Crystal; Theory; Remark; Phonon entropy Sph (T = 300 K) [k_B per atom]; ZPVE [meV per atom]
Ge8Se58Si34 glass; r2SCAN+rVV10; a learned potential made the glass; 4.10; 39.3
Si–B–C–H glass (30 at.% Si, 42 at.% B, 21 at.% C and 7 at.% H, mass density 2.500 g cm⁻³); r2SCAN+rVV10; a learned potential made the glass; 1.24; 113
amorphous Al31Ti24B23Si22 oxide; r2SCAN+rVV10; a learned potential made the glass; 1.78; 98.3
amorphous Zr72Ta21Lu7 oxide; r2SCAN+rVV10; a learned potential made the glass; 2.32; 68.7
Si0.49Y0.3Al0.21OxNy glass (N/(N+O) = 0.18); r2SCAN+rVV10; a learned potential made the glass; 1.84; 90.7
amorphous Sn78Zn15Ga7 oxide; r2SCAN+rVV10; a learned potential made the glass; 2.41; 67.8
amorphous La53Zr40Ta7 oxide; r2SCAN+rVV10; a learned potential made the glass; 2.75; 58.4
amorphous Fe60B20Ni20; r²SCAN; a learned potential made the glass; 3.07; 48.3
amorphous C46H32Si22 at 2.333 g/cm³; r2SCAN+rVV10; a learned potential made the glass; 0.824; 179
Ge5Se40Te55 glass; r2SCAN+rVV10; a learned potential made the glass; 5.80; 19.9
amorphous Ta68Hf32 oxide; r2SCAN+rVV10; a learned potential made the glass; 2.48; 70.7
Sn0.78In0.17Si0.05O1.915 glass; r2SCAN+rVV10; a learned potential made the glass; 2.37; 69.5
Ge0.3Nb0.26Ta0.24Hf0.2O2.25 glass; r2SCAN+rVV10; a learned potential made the glass; 2.37; 73.3
Zr0.8La0.2O1.9 glass; r2SCAN+rVV10; a learned potential made the glass; 2.43; 64.5
amorphous Al40Si30Mg23P7 oxide; r2SCAN+rVV10; a learned potential made the glass; 1.71; 94.1
amorphous Sn58Zn27W15 oxide; r2SCAN+rVV10; a learned potential made the glass; 2.49; 68.2